hexagonal Mg$_{3}$IrPd$_{2}$Ga$_{3}$ (space group P-62m)
functional: DFT (r2SCAN)
remark: metallic, and in good metals electrons carry most of the heat
Pugh's ratio B/G: 2.55
longitudinal elastic wave velocity (v$_{l}$): 4.56 km s⁻¹
transverse elastic wave velocity v$_{t}$: 2.31 km s⁻¹
Debye velocity: 2.59 km s⁻¹
Debye temperature θ$_{D}$: 306 K
minimum phonon thermal conductivity: 0.80 W m⁻¹ K⁻¹

La2NiAl7Ge4 (space group P-421m)
functional: DFT (r2SCAN)
La-5d N(E$_{F}$) per eV per La atom: 0.31
La-4f N(E$_{F}$) per eV per La atom: 0.10
Ni-3d N(E$_{F}$) per eV per Ni atom: 0.11
Al-3p N(E$_{F}$) per eV per Al atom: 0.10
Ge-4s N(E$_{F}$) per eV per Ge atom: 0.022
Ge-4p N(E$_{F}$) per eV per Ge atom: 0.24

monoclinic Fr$_{2}$VOF$_{4}$·H$_{2}$O (space group C2/c)
functional: r²SCAN+U
main component V$_{zz}$ of the EFG tensor at V: 5.53 ×10²¹ V/m²
quadrupole asymmetry parameter for vanadium: 0.47
size of the V NMR quadrupolar coupling C$_{Q}$: 6.95 MHz
V NQR frequency ν$_{NQR}$ (highest line): 1.46 MHz
main component V$_{zz}$ of the EFG tensor at H: 3.46 ×10²¹ V/m²
quadrupole asymmetry parameter for hydrogen: 0.14

hexagonal Rb$_{3}$Nb$_{2}$Br$_{9}$ (space group P6$_{3}$/mmc)
functional: r²SCAN+rVV10
nearest-neighbour bond length d(Nb–Br): 2.60 Å
nearest-neighbour bond length d(Rb–Br): 3.57 Å